First-principles data

Cu2Sb2S5 in C2/m; r²SCAN+rVV10; modulus of rigidity 14.2 GPa; Young's modulus 38.0 GPa; ν 0.33; calculated density 4.53 g/cc; hydrostatic bulk modulus 30.9 GPa; universal anisotropy index A^U 2.7
C2H3CdCl2N3S in P21/c; r²SCAN+rVV10; modulus of rigidity 8.7 GPa; Young's modulus 22.8 GPa; ν 0.31; calculated density 2.76 g/cc; hydrostatic bulk modulus 17.7 GPa; universal anisotropy index A^U 3.1
Y6In2BO in Fm-3m; r2SCAN meta-GGA; modulus of rigidity 58.4 GPa; Young's modulus 140 GPa; ν 0.20; calculated density 5.53 g/cc; hydrostatic bulk modulus 76.5 GPa; universal anisotropy index A^U 0.00
CaAu8Al4 in I4/mmm; r2SCAN meta-GGA; modulus of rigidity 30.0 GPa; Young's modulus 82.6 GPa; ν 0.38; calculated density 12.4 g/cc; hydrostatic bulk modulus 111 GPa; universal anisotropy index A^U 1.1
alpha-boron oxide in P3121; r2SCAN meta-GGA; modulus of rigidity 50 GPa; Young's modulus 113 GPa [experimental value: B2O3 (amorphous): Young's modulus 17.4 GPa (293 K); B2O3 (amorphous, glass): shear modulus 6.55 GPa (298 K)]
Th2N2Te in I4/mmm; r2SCAN meta-GGA; modulus of rigidity 41.3 GPa; Young's modulus 106 GPa; ν 0.29; calculated density 9.28 g/cc; hydrostatic bulk modulus 81.0 GPa; universal anisotropy index A^U 2.7 [experimental value: density 9.44 g/cm³ ((Na0.25Bi0.75)2O2Cl type, X-ray density)]
Tl3ScIn2Se6 in C2/m; r²SCAN+rVV10; modulus of rigidity 23 GPa; Young's modulus 60 GPa
CaCuP in P63/mmc; r2SCAN meta-GGA; modulus of rigidity 57.4 GPa; Young's modulus 139 GPa; ν 0.21; calculated density 4.07 g/cc; hydrostatic bulk modulus 77.0 GPa; universal anisotropy index A^U 0.46
AgAu4 in C2/m; r2SCAN meta-GGA; modulus of rigidity 24.0 GPa; Young's modulus 68.3 GPa; ν 0.42; calculated density 17 g/cc; hydrostatic bulk modulus 143 GPa; universal anisotropy index A^U 1.0
(NH4)2(N2H6)(SO4)2 in P-1; r²SCAN+rVV10; modulus of rigidity 12.6 GPa; Young's modulus 32.8 GPa; ν 0.31; calculated density 1.98 g/cc; hydrostatic bulk modulus 25.8 GPa; universal anisotropy index A^U 2.7
Cr2UO6 in P-31m; r²SCAN+U; modulus of rigidity 88.9 GPa; Young's modulus 235 GPa; ν 0.32; calculated density 7.25 g/cc; hydrostatic bulk modulus 219 GPa; universal anisotropy index A^U 0.28 [experimental value: Cr2UO6 (phase not stated): density 7.31 g/cm³ (calculated from X-ray cell, powder X-ray diffraction)]
ZrAl2Ge in I-4m2; r2SCAN meta-GGA; modulus of rigidity 80 GPa; Young's modulus 193 GPa
potassium lutetium double phosphate in P21/m; r2SCAN meta-GGA; modulus of rigidity 34.7 GPa; Young's modulus 84.9 GPa; ν 0.22; calculated density 3.96 g/cc; hydrostatic bulk modulus 47.3 GPa; universal anisotropy index A^U 1.0
C4H10Bi in P21/c; r²SCAN+rVV10; modulus of rigidity 6.2 GPa; Young's modulus 15.5 GPa; ν 0.25; calculated density 3.09 g/cc; hydrostatic bulk modulus 9.8 GPa; universal anisotropy index A^U 0.49
Y3Ni6Ge2 in Im-3m; r2SCAN meta-GGA; modulus of rigidity 68.4 GPa; Young's modulus 173 GPa; ν 0.26; calculated density 7.42 g/cc; hydrostatic bulk modulus 122 GPa; universal anisotropy index A^U 0.27
RhP3O9 in Cc; r2SCAN meta-GGA; modulus of rigidity 47.1 GPa; Young's modulus 116 GPa; ν 0.24; calculated density 3.56 g/cc; hydrostatic bulk modulus 71.6 GPa; universal anisotropy index A^U 0.67
Cu2ScO4 in I41/a; r2SCAN meta-GGA; modulus of rigidity 77.2 GPa; Young's modulus 204 GPa; ν 0.32; calculated density 5.67 g/cc; hydrostatic bulk modulus 186 GPa; universal anisotropy index A^U 0.50
Ca2LaMg5 in I4/mmm; r2SCAN meta-GGA; modulus of rigidity 17.3 GPa; Young's modulus 43.9 GPa; ν 0.26; calculated density 2.45 g/cc; hydrostatic bulk modulus 31.1 GPa; universal anisotropy index A^U 2.0
RhSn4 in I41/acd; r2SCAN meta-GGA; modulus of rigidity 35 GPa; Young's modulus 91 GPa
YIrGe2 in Immm; r2SCAN meta-GGA; modulus of rigidity 60.4 GPa; Young's modulus 157 GPa; ν 0.30; calculated density 9.34 g/cc; hydrostatic bulk modulus 133 GPa; universal anisotropy index A^U 0.52
L1₂-ordered Pt3Ag; r²SCAN+rVV10; modulus of rigidity 69 GPa; Young's modulus 189 GPa
Li6CuB4O10 in P-1; r²SCAN+U; modulus of rigidity 36 GPa; Young's modulus 92 GPa
Nb2CoGa3 in P63/mmc; r2SCAN meta-GGA; modulus of rigidity 105 GPa; Young's modulus 262 GPa; ν 0.25; calculated density 8.63 g/cc; hydrostatic bulk modulus 173 GPa; universal anisotropy index A^U 0.04
spinel Lu2MgSe4; r²SCAN+rVV10; modulus of rigidity 22 GPa; Young's modulus 60 GPa
LuRh2In in Fm-3m; r2SCAN meta-GGA; modulus of rigidity 70 GPa; Young's modulus 183 GPa
Sr2Pd3AgAs4 in P-4m2; r2SCAN meta-GGA; modulus of rigidity 32.2 GPa; Young's modulus 86.3 GPa; ν 0.34; calculated density 7.32 g/cc; hydrostatic bulk modulus 89.0 GPa; universal anisotropy index A^U 0.25
Sr3Cu2FeO9 in P-3m1; r2SCAN meta-GGA; modulus of rigidity 76.6 GPa; Young's modulus 196 GPa; ν 0.28; calculated density 5.80 g/cc; hydrostatic bulk modulus 148 GPa; universal anisotropy index A^U 0.11
full-Heusler Fe2NbAl in Fm-3m; r2SCAN meta-GGA; modulus of rigidity 148 GPa; Young's modulus 365 GPa; ν 0.23; calculated density 7.58 g/cc; hydrostatic bulk modulus 227 GPa; universal anisotropy index A^U 0.00
Pa2TeO8 in C2/m; r2SCAN meta-GGA; modulus of rigidity 74.5 GPa; Young's modulus 194 GPa; ν 0.30; calculated density 8.39 g/cc; hydrostatic bulk modulus 150 GPa; universal anisotropy index A^U 2.4
MnCu5Sn2 in P4/mmm; r2SCAN meta-GGA; modulus of rigidity 24.8 GPa; Young's modulus 69.5 GPa; ν 0.40; calculated density 8.75 g/cc; hydrostatic bulk modulus 114 GPa; universal anisotropy index A^U 11
MgFe3O5 in Cmcm; r²SCAN+U; modulus of rigidity 61 GPa; Young's modulus 166 GPa
Y3CoCu in C2/m; r2SCAN meta-GGA; modulus of rigidity 16.7 GPa; Young's modulus 45.0 GPa; ν 0.35; calculated density 5.43 g/cc; hydrostatic bulk modulus 46.5 GPa; universal anisotropy index A^U 5.3